Computed values

Ge₁₁Sr₂₀ [Amm2]
functional: r2SCAN meta-GGA
unit-cell volume: 2097 Å³
number of formula units Z: 2
volume per atom: 33.82 Å³

NPtV₃ [C2/m]
functional: PET-OMAD-S (machine-learned potential)
unit-cell volume: 233.6 Å³
number of atoms in the cell: 20
volume per atom: 11.68 Å³

AlGaIn₂P₄ [P3m1]
functional: PET-OMAD-S (machine-learned potential)
unit-cell volume: 182.4 Å³
number of atoms in the cell: 8

FeTi [Cmmm]
functional: GGA-PBE
unit-cell volume: 261.6 Å³
number of formula units Z: 10